trigonal MgZn4Se5 (space group P3m1) / HSE06 with spin-orbit coupling where it matters, over all directions / electron effective mass m* 0.15 m0
C2I4O2Pt2 (space group C2/c) / rVV10 / atomic volume 28.3 Å³/atom
tetragonal GeSe2 (space group I-42d), temperature: 300 / Boltzmann equation in PET-MAD, on a structure that the potential relaxed and DFT didn't / proportion of lattice thermal conductivity due to interband phonon tunnelling at room temperature (Boltzmann transport, machine-learned interatomic potential) 1.96 % / four-phonon scattering fraction for heat-carrying phonons at room temperature (BTE, MLIP) 11.7 % / κ-weighted median phonon MFP (MLIP, BTE, 300 K) 31.8 nm / 300 K lattice thermal conductivity (LTC) along a from the Peierls–Boltzmann equation using a machine-learned potential 3.59 W/(m K) / lattice thermal conductivity along the b axis at room temperature from the Boltzmann transport equation with a machine-learning potential 3.59 W/(m K) / c-axis κ_lat at room temperature from Boltzmann transport with a machine-learned force field 4.95 W/(m K)
orthorhombic LiBa2AlO4 (space group Cmc21) / DFT (r2SCAN) / atomic volume 15.0 Å³/atom